Within MACE-MPA-0 (machine-learned potential), chalcopyrite cadmium germanium phosphide (space group I$\bar{4}$2d) is found to have a cell volume (Z = 4) of 371.2 Å³.

Within DFT (LDA), NSSe$_{2}$Tl$_{3}$ (space group Cm) (remark: doubtful: it relaxed to a cell whose proportions differ from the given one's by over 8%) is found to have a unit cell volume of 322.0 Å³ and a number of atoms in the cell of 14.

Ba2Rh2Zn (space group R-3m) was studied in hybrid DFT (HSE06), where its volume of the unit cell (hexagonal axes, Z = 3) equals 503.7 Å³ and its volume per atom equals 33.58 Å³.

Within hybrid DFT (HSE06), Tm4N3Se (space group R-3m) is found to have a volume of the unit cell (hexagonal axes) of 373.4 Å³ and a number of atoms in the cell of 24.

intermetallic Fe$_{10}$MnCo (space group P$\bar{1}$) was studied in PET-OMat-S (machine-learned potential), where its unit-cell volume equals 136.3 Å³ and its number of formula units Z equals 1.

Si2Se (space group Cmcm) was studied in optB86b-vdW, where its conventional cell volume equals 274.8 Å³ and its number of formula units Z equals 4.

grossular garnet Al$_{2}$Ca$_{3}$O$_{12}$Si$_{3}$ was studied in PBE0, where its unit-cell volume (Z = 8) equals 1662 Å³ and its volume per atom equals 10.39 Å³.

Within DFT-PBEsol, HfVCr$_{2}$N$_{2}$ (hafnium vanadium chromium nitride) (space group Amm2) is found to have a unit cell volume of 132.4 Å³ and a number of atoms in the cell of 12.

Within PET-OMat-S (machine-learned potential), intermetallic CrCo$_{5}$Ga$_{4}$ (space group P4/mmm) is found to have a unit-cell volume (10 atoms) of 119.2 Å³ and a volume per atom of 11.92 Å³.

Within DFT (r2SCAN), FeCr2S4 (space group C2/m) is found to have a unit cell volume of 189.8 Å³ and a number of formula units Z of 2.

La5ScO9 (space group R3) was studied in SevenNet-l3i5+D3(BJ) (machine-learned potential), where its volume of the unit cell (hexagonal axes) equals 708.3 Å³, its number of formula units Z equals 3 and its volume per atom equals 15.74 Å³.

La$_{3}$AuAl$_{3}$Si$_{2}$ (lanthanum gold aluminum silicide) (space group P$\bar{6}$2m) was studied in hybrid DFT (HSE06), where its unit-cell volume equals 202.8 Å³ and its number of formula units Z equals 1.